Calculated properties

- KCaBeCl₅ (space group C2/c): HSE06 computed energy gap 7.10 eV
- (VₓAl₁₋ₓ)₂O₃ (x = 0.125) (space group R3̄c), random alloy: HSE06 computed energy gap 3.40 eV
- CuIn₃Sn (space group C2/m): HSE06 computed energy gap 0.00 eV
- Sr₂La₄Sn₃O₂ (space group I4/mmm): HSE06 computed energy gap 0.00 eV
- CsPbInF₆ (space group Imma): r²SCAN computed energy gap 4.14 eV
- In2AgSn2 (space group P3m1): PBEsol computed energy gap 0.00 eV
- CuAlSSe (space group I2₁2₁2₁), +3% biaxial strain in the (010) plane, other dimensions held: r²SCAN computed energy gap 1.58 eV
- SrTe₃ (space group P4̄2₁m): HSE06 computed energy gap 1.22 eV
- TiSi (space group Cmmm): GW (G₀W₀@PBE) computed energy gap 0.00 eV; vs measured: TiSi (Pnma): band gap 0 eV (metallic, no gap)
- LaCuI (space group P3̄m1): HSE06 computed energy gap 0.00 eV
- RbMo2O4 (space group P21/m): r²SCAN computed energy gap 0.32 eV
- La₆IrSe₅ (space group C2/m): HSE06 computed energy gap 0.00 eV
- NO₂F (space group Aea2): HSE06 computed energy gap 6.75 eV
- CsCeBeS₄ (space group P2₁/m): HSE06 computed energy gap 0.00 eV
- ordered Nb₃Se₁.₅S₀.₅ (space group Amm2): rev-vdW-DF2 computed energy gap 0.00 eV
- Ba₂AgGaSe₅ (space group Cmc2₁): HSE06 computed energy gap 0.91 eV
- ordered In₀.₅Al₁.₅NAs (space group P3m1): PBEsol computed energy gap 0.00 eV
- CsCl-type CoFe, +3% biaxial strain in the (110) plane: PBEsol+DMFT computed energy gap 0.00 eV; vs measured: unstrained CoFe (phase not stated): band gap 0 eV (metallic, no gap)
- Ba₂RuInO₆ (space group Fm3̄m): B1WC (remark: not the ground state) computed energy gap 2.07 eV
- Pd12PtAg3 (space group P4/mmm): r²SCAN computed energy gap 0.00 eV
- CsLiRuF6 (space group P312): HSE06 computed energy gap 2.56 eV
- LaTi₂Ga₂ (space group I4/mmm): HSE06 computed energy gap 0.00 eV
- MnCo2Ga3 (space group P4/mmm): r²SCAN computed energy gap 0.00 eV
- LiYTi₂O₆ (space group R3), +1% uniaxial strain along [11-20]: HSE06 computed energy gap 4.77 eV
- Ti₄PtZn(101) surface (space group P4/mmm), 8.9 Å film: HSE06 computed energy gap 0.00 eV
- Sr₂Pd₃ZnAs₄ (space group P4̄m2): HSE06 computed energy gap 0.00 eV
- Sr₄CoRe₂O₁₂ (space group R3̄m): HSE06 computed energy gap 2.09 eV
- ZnIn4P4Se (space group R3m): r2SCAN+SOC computed energy gap 0.94 eV
- Sn₅Te₇ (space group P3̄m1): HSE06 computed energy gap 0.00 eV
- Ra2SmBiO6 (space group Fm-3m): HSE06 (remark: 4f levels left out) computed energy gap 3.70 eV
- BaAuS₆ (space group P1̄): r2SCAN+rVV10 computed energy gap 0.07 eV
- Zr21S8 (space group I4/m): r²SCAN computed energy gap 0.00 eV